[PBEsol] Ag2 K1 Na1 Te2 [P-3m1]: volume of the unit cell = 166.2 Å³, number of formula units Z = 1, volume per atom = 27.71 Å³
[r2SCAN+U] Cs1 F6 Sn1 V1 [Imma]: unit cell volume (Z = 4) = 640.8 Å³, volume per atom = 17.80 Å³
[optB86b-vdW] SnTe [Pnma]: unit cell volume (Z = 4) = 254.6 Å³
[PET-OMAD-S (machine-learned potential)] Ga3AlAs4 [P-4m2]: unit cell volume (8 atoms) = 182.2 Å³
[vdW-DF-cx] Br (bromine) [Cmce]: unit cell volume = 234.2 Å³, number of atoms in the cell = 8
[PBEsol] TiO2 [P6222]: cell volume V = 177.4 Å³, number of formula units Z = 3
[PBEsol] Mg2 Pd1 Zn1 [Immm]: cell volume V (Z = 2) = 129.4 Å³
[PBE] La5 Si3 [I4/mcm]: cell volume V = 893.4 Å³, number of atoms in the cell = 32